tetragonal SbSO in I4/mmm, #139, under 6 GPa pressure by r²SCAN -> relative change in volume ΔV/V0 -6.285 %